DFT results

r²SCAN+rVV10 run on Cl6 Na2 V1 (P-3) finished: formation energy from the elements = -1.7 eV atom⁻¹